Crystal, Symmetry, Functional, Remark, Result
Ta2MnRu3, P4/mmm, DFT (PBEsol), -, volume of the conventional unit cell 88.82 Å³; number of formula units Z 1
CaMg3La2Pt4, C222, DFT (r2SCAN), -, volume of the conventional unit cell 443.9 Å³; number of atoms in the cell 20
tetragonal LaOBiS2, -, PET-OMat-S+D3(BJ) (machine-learned potential), -, volume of the conventional unit cell (10 atoms) 224.1 Å³
M'-lutetium tantalate, -, DFT (r2SCAN), -, volume of the conventional unit cell 143.4 Å³; number of formula units Z 2; volume per atom 11.95 Å³
Ba3Sc4O9, R-3, rigid-ion Morse (force field), -, volume of the conventional unit cell (hexagonal axes) 699.9 Å³; number of formula units Z 3
LaMn2Si2, I4/mmm, DFT (PBEsol), -, volume of the conventional unit cell 165.0 Å³; number of formula units Z 2
Sc2MgAl, P4/mmm, DFT (r2SCAN), -, volume of the conventional unit cell (4 atoms) 83.60 Å³
ZrSi2O6, C222, rigid-ion Morse (force field), -, volume of the conventional unit cell 319.3 Å³; number of atoms in the cell 18
Y4PdIn, F-43m, DFT (r2SCAN), -, volume of the conventional unit cell (Z = 16) 2624 Å³
Ba3Mg2, P4/mmm, PET-OMAD-S (machine-learned potential), -, volume of the conventional unit cell (Z = 2) 430.9 Å³
K3Sc2PuS6, C2/m, DFT (r2SCAN), -, volume of the conventional unit cell (24 atoms) 587.0 Å³
Sr2GaSbO6, Fm-3m, DFT (PBEsol), -, volume of the conventional unit cell (Z = 4) 489.9 Å³; volume per atom 12.25 Å³
BaMgAu2, R-3m, BEEF-vdW, -, "volume of the conventional unit cell (hexagonal axes, 12 atoms) 337.4 Å³"
AuNi3Ag2Sn2, Pmm2, DFT (PBEsol), doubtful: it relaxed to a cell whose proportions differ from the given one's by over 8%, volume of the conventional unit cell 120.9 Å³; number of formula units Z 1; volume per atom 15.11 Å³
Tl2Mn3Se6, C2/m, DFT (r2SCAN), -, volume of the conventional unit cell 544.9 Å³; number of formula units Z 2
Ba3Sc2Cr2As2O5, I4/mmm, DFT (r2SCAN), -, volume of the conventional unit cell 502.6 Å³; number of atoms in the cell 28
ZrPtSi, Pnma, DFT (PBEsol), -, volume of the conventional unit cell 192.7 Å³; number of formula units Z 4; volume per atom 16.06 Å³
LiCdGaF6, P-31c, DFT (r2SCAN), -, volume of the conventional unit cell (Z = 2) 211.9 Å³
Yb2Au3Al5, Cmc2_1, DFT (r2SCAN), -, volume of the conventional unit cell (40 atoms) 752.0 Å³; volume per atom 18.80 Å³
ScSbSe, P4/nmm, hybrid DFT (HSE06), -, volume of the conventional unit cell (Z = 2) 143.4 Å³; volume per atom 23.90 Å³
La2InSi, P4/mmm, DFT (r2SCAN), -, volume of the conventional unit cell (Z = 1) 111.8 Å³
α-silicon nitride, -, DFT (PBE), -, volume of the conventional unit cell (Z = 4) 298.9 Å³; volume per atom 10.68 Å³
Mg2Cd4Se4TeS, Cm, PET-OMat-S (machine-learned potential), -, volume of the conventional unit cell (24 atoms) 701.9 Å³; volume per atom 29.25 Å³
TaMo3As4, Fmm2, SevenNet-l3i5 (machine-learned potential), -, volume of the conventional unit cell (Z = 4) 534.5 Å³
Ca7PdF16, R-3m, PBE0, -, volume of the conventional unit cell (hexagonal axes) 977.8 Å³; number of atoms in the cell 72
SnCdSSe, P2/m, DFT (PBEsol), -, volume of the conventional unit cell 185.1 Å³; number of formula units Z 2
As2O2Se, I4/mmm, N12, -, volume of the conventional unit cell 137.7 Å³; number of atoms in the cell 10; volume per atom 13.77 Å³
yttrium fluoroselenide (YSeF), P-6m2, SevenNet-l3i5 (machine-learned potential), -, volume of the conventional unit cell (Z = 1) 55.45 Å³
K3CuC4N4, R3c, AM05, -, "volume of the conventional unit cell (hexagonal axes, Z = 6) 1412 Å³"
LiOH·2H2O, P1, r²SCAN+D4, -, volume of the conventional unit cell 63.36 Å³; number of formula units Z 1
Tl2CuScBr6, Fm-3m, r²SCAN+rVV10, -, volume of the conventional unit cell 1141 Å³; number of formula units Z 4; volume per atom 28.52 Å³
SnGe5Si2, P3m1, DFT (PBE), -, volume of the conventional unit cell 194.4 Å³; number of atoms in the cell 8